Simulation summary

We ran r2SCAN on Ag2 Au1 F1 in R3m and found that its states at Fermi level with spin-orbit coupling is 0.16 per eV per atom.
We ran r2SCAN+rVV10 on C$_{12}$H$_{13}$N$_3$S in P$\bar{1}$ and found that its computed band gap is 2.89 eV.
When Cr2 Ir1 in Fd$\bar{3}$m is calculated with r2SCAN, the unscreened plasma energy of free electrons is 4.52 eV, the lowest plasmon is 12.93 eV, the sunlight absorbed by an opaque piece is 32 %, the daylight through a 10 nm film is 8 % and the mean interband ε2 from 800 to 2500 nm is 71.
When VO in P4/nmm is calculated with r2SCAN, the lowest optical phonon at the zone centre (negative if imaginary) is 114.4 cm⁻¹.
When L12 VCo$_3$ (T = 600 K) is calculated with r2SCAN, the median free path (heat carriers) is 14 nm, the median speed (heat carriers) is 2.7 km/s and the median lifetime (heat carriers) is 5.4 ps.
When As1 O1 Se2 Y1 in P4/nmm is calculated with r2SCAN+SOC (remark: The undoped crystal's own electrons and holes change the coefficient by 10 μV/K or more up to 10¹⁸ per cm³ at 300 K, up to 10¹⁹ at 600 K and up to 10²⁰ at 900 K, and the second set's often at heavier doping and lower temperature too. Those values, of which some even have their sign reversed, hang on the gap, and on giving electrons and holes the same relaxation time. r2SCAN usually makes a gap too narrow), the undoped Seebeck coefficient (900 K) is -58 μV/K.
We ran r2SCAN on LaMn2Si2 in I4/mmm (remark: metallic, and in good metals electrons carry most of the heat) and found that its electronic thermal conductivity by Wiedemann Franz at 300 K (PBEsol) is 2.7 W/(m K), its bulk over shear modulus is 1.28, its longitudinal sound speed is 5.69 km/s, its transverse sound speed is 3.52 km/s, its mean sound speed is 3.88 km/s, its Debye temperature is 437 K and its minimum lattice thermal conductivity is 1.0 W/(m K).
We ran r2SCAN on Mg8 Rh1 Zn2 in C2/m and found that its states at the Fermi level per eV per atom of its element (Rh 4d) is 0.39 and its states at the Fermi level per eV per atom of its element (Zn 3d) is 0.004.
We ran r2SCAN+SOC on monoclinic SiAs in C2/m (remark: The undoped crystal's own electrons and holes change the coefficient by 10 μV/K or more up to 10¹⁸ per cm³ at 900 K, and the second set's often at heavier doping and lower temperature too. Those values hang on the gap, and on giving electrons and holes the same relaxation time. r2SCAN usually makes a gap too narrow. HSE06 gives these bands a gap of 1.52 eV) and found that its undoped Seebeck coefficient with scattering by density of states (600 K) is -325 μV/K.
When ScTi3Co3Pd9 in P-3m1 is calculated with r2SCAN (remark: the magnetic order is undecided), the largest atomic moment is 1.67 μB, the magnetisation is 0.18 T, the size of the spin polarisation at Fermi level is 48 % and the lead of parallel spins over the best other order is 0.0 meV per magnetic atom.
We ran r2SCAN on MnMoSe4 in Cm and found that its mean field temperature is 776 K, its Curie Weiss temperature is -275 K, its magnon bandwidth is 393 meV, its fastest magnon speed is 76 km/s and its slowest magnon speed is 26 km/s.
We ran r2SCAN on Fr2 N2 O5 in Ima2 and found that its electron density of states mass is 7.7 m_e, its effective density of conduction states at 300 K is 5.4e+20 per cm³, its distance to the next conduction band is 0.00 eV, its hole mass is 44 m_e, its hole density of states mass is 21 m_e and its effective density of valence states at 300 K is 2.4e+21 per cm³.
When Fe1 Pt1 W2 in I4/mmm is calculated with r2SCAN, the states at the Fermi level per eV per atom of its element (W 5d) is 0.50, the states at the Fermi level per eV per atom of its element (Fe 3d) is 0.38 and the states at the Fermi level per eV per atom of its element (Pt 5d) is 0.20.
We ran r2SCAN+rVV10 on Ba1 S4 Si1 Zn1 in Fdd2 and found that its energy above hull is 3 meV/atom, its cohesive energy is 4.41 eV/atom and its density is 3.47 g/cm³.
We ran r2SCAN+SOC on negative charge carriers (e⁻) in Ag1 As3 Ge2 in Cc (remark: The undoped crystal's own electrons and holes change the coefficient by 10 μV/K or more up to 10²⁰ per cm³ at 300 K, up to 10²⁰ at 600 K and up to 10²⁰ at 900 K, and the second set's often at heavier doping and lower temperature too. Those values, of which some even have their sign reversed, hang on the overlap, and on giving electrons and holes the same relaxation time. r2SCAN can close a real gap. HSE06 gives these bands no gap) and found that its Seebeck coefficient at 900 K (doping 1e+18 per cm³) is -12 μV/K, its Seebeck coefficient at 900 K (doping 1e+19 per cm³) is -14 μV/K, its Seebeck coefficient at 900 K (doping 1e+20 per cm³) is -34 μV/K and its Seebeck coefficient at 900 K (doping 1e+21 per cm³) is -68 μV/K.
We ran r2SCAN+SOC on Al2 B1 Co2 La1 in P4/mmm and found that its spin magnetisation is 0.20 T.